Simulation summary

r2SCAN+U run on ZnPuF5 (#15) finished: size of the spin moment per plutonium atom with spin-orbit interaction included = 4.20 μB